* Sn3N4 (P31c): r2SCAN unit-cell volume 473.2 Å³, number of formula units Z 4, volume per atom 16.90 Å³